DFT results

Zn2SiO5 (Imm2) | r²SCAN | E_hull 116 meV per atom | cohesion energy 4.59 eV per atom | ρ 3.66 g/cm^3
Gd3ONTe2 (Pnma) | r²SCAN | E_hull 0.0 meV per atom | cohesion energy 5.75 eV per atom | ρ 7.47 g/cm^3 | E_form (SOC) -2.280 eV per atom
Cs3Rb2AuBi2 (R-3m) | r2SCAN+rVV10 | E_hull 0.0 meV per atom | cohesion energy 2.17 eV per atom | ρ 5.63 g/cm^3 | E_form (SOC) -0.541 eV per atom
Rb2PmDySe4 (P2/m) | r2SCAN+rVV10 (remark: 4f levels left out) | E_hull 3 meV per atom | ρ 5.34 g/cm^3